DFT results

Task: estimate the r²SCAN result for lanthanum manganese aluminum carbide (LaMn2Al2C) (P4/mmm).
Answer: absorption cross section per unit volume of a small sphere in water from 400 to 700 nm 16 μm²/μm³ and absorption cross section per unit volume of a small sphere in water from 700 to 1350 nm 5.1 μm²/μm³

Task: estimate the r²SCAN+rVV10 result for manganese tin selenide (MnSn5Se6) (C2/m).
Answer: E above hull 61 meV atom⁻¹, crystal binding energy relative to isolated atoms 3.58 eV atom⁻¹, volumetric mass density 6.01 g/cm^3 and formation energy per atom including spin-orbit coupling -0.483 eV atom⁻¹

Q: What does r²SCAN+rVV10 give for Y2O3–Al2O3–La2O3 glass (79 mol% Y2O3, 16 mol% Al2O3, 5 mol% La2O3) (remark: a learned potential made the glass)?
A: The clamped-ion relative permittivity is 3.80 and the ε(0) is 18.8.

Task: estimate the r²SCAN+rVV10 result for the (110) surface of Ga2Se3 (I41md) (ending in half a plane of Ga2Se2 over Se, from the bulk band edges).
Answer: surface electron affinity 3.50 eV

Task: estimate the r²SCAN+rVV10 result for Mg5Te4Se (P3m1).
Answer: upper limit of the phonon spectrum 319 cm^-1, frequency of the uppermost LO branch as q → 0 319 cm^-1, average phonon frequency 165 cm^-1, Debye temperature θD from the average phonon frequency 316 K, max. phononic bandgap width 66 cm^-1 and zero-point vibrational energy 30.7 meV atom⁻¹

Task: estimate the r²SCAN result for La4Cu4O4SeS3 (P4mm).
Answer: ∂Eg/∂p -7.9 meV/GPa, calculated band gap volume deformation potential 0.68 eV and bulk modulus of elasticity 86.1 GPa

Task: estimate the r²SCAN result for rubidium hexafluorobismuthate (R-3).
Answer: elastic modulus c15 -0.2 GPa

Task: estimate the MACE-MPA-0 (machine-learned potential) result for potassium bismuth niobium oxide (KBi2NbO6) (C2/m).
Answer: lowest zone-center optical phonon frequency (negative if imaginary) -38.51 cm^-1

Task: estimate the r²SCAN with HSE06 band edges result for an As_P center in gamma-manganese tetraphosphide (Wyck. 4a, frac. coords. 0.2 0.25 0.44).
Answer: unpaired electron number in the q = 0 state 0.00 and unpaired electron number in the q = -1 state 1

Q: What does r²SCAN give for RuCu3Al4 intermetallic (P4/mmm)?
A: The lowest zone-center optical phonon frequency (negative if imaginary) is 101.5 cm^-1.

Task: estimate the r²SCAN result for Pd3Ag2Ga8 intermetallic (P2/m).
Answer: average Bader volume of Pd 18.4 Å^3, average Bader volume of Ag 19.9 Å^3 and average Bader volume of Ga 16.1 Å^3

Task: estimate the HISS result for Hf2SnS2Se4 (P3m1) (-3% equibiaxial strain in (0001)).
Answer: calculated VBM–CBM gap 0.93 eV

Q: What does HSE06 give for cesium rubidium thallium iodide (Cs2RbTl3I6) (C2/m) (ε_biax = -3.6% in the (001) plane, all other strains zero)?
A: The calculated VBM–CBM gap is 3.86 eV.

Task: estimate the r²SCAN result for Mn5Sb4 (P-6m2).
Answer: mean atomic volume 20.7 A^3/atom

Q: What does HSE12s give for the (10-11) surface of HfNiSi (R-3m) (3.5 Å film)?
A: The work function φ is 3.56 eV.

Q: What does r²SCAN+rVV10 give for R-3 MgPdF6(0001) on P41212 SiO2(101)?
A: The closest atomic contact across the interface is 1.58 Å.

Q: What does r²SCAN+rVV10 give for ZrTeS2 (P21/m) (at 600 K)?
A: The κ-weighted median phonon group velocity for transport along the most conductive direction is 2.1 km/s and the median lifetime of the phonons responsible for heat conduction along the easiest heat-flow direction is 9.3 ps.

Q: What does r²SCAN shifted to the HSE06 gap give for LiBaZr2F11 (I4/m)?
A: The direct absorption edge (α = 1 μm⁻¹) is 8.33 eV, the calculated excess of the optical onset over the energy gap is 0.03 eV, the direct absorption edge (α = 10 μm⁻¹) is 8.62 eV, the 589 nm absorption coefficient due to k-conserving transitions is 0.00 per μm and the ideal solar cell efficiency η (thickness L = 0.5 μm, direct absorption) is 0.0 %.

When LiH (Fm-3m) is measured, the zone-centre TO phonon is 584 cm⁻¹ (table mostly at 300 K).
Q: What does vdW-DF-cx give for LiH (Fm-3m)?
A: The TO phonon frequency at Γ is 599 cm^-1.

Task: estimate the r²SCAN result for LaSc2Ru intermetallic (P4/mmm).
Answer: R at λ = 450 nm 47 %, R at λ = 550 nm 57 %, R at λ = 633 nm 61 % and R at λ = 650 nm 61 %

Q: What does r²SCAN give for Ti4RhAg intermetallic (P4/mmm)?
A: The formation energy from the elements is -0.35 eV atom⁻¹.

Task: estimate the LDA result for boron monoselenide (R-3m) (pressurized to 1 GPa).
Answer: mh* (harmonic average over directions) 0.552 m₀

Task: estimate the r²SCAN result for Ca2RhPt3Ga4 (P-4m2).
Answer: mean atomic volume 18.5 A^3/atom

Task: estimate the HSE06 + spin-orbit coupling result for electron transport in ZnPSeS2 (C2/m).
Answer: Seebeck coefficient S at T = 300 K and doping concentration 1e+18 cm⁻³ -334 uV/K, Seebeck coefficient S at T = 300 K and doping concentration 1e+19 cm⁻³ -153 uV/K, Seebeck coefficient S at T = 300 K and doping concentration 1e+20 cm⁻³ -58 uV/K and Seebeck coefficient S at T = 300 K and doping concentration 1e+21 cm⁻³ -53 uV/K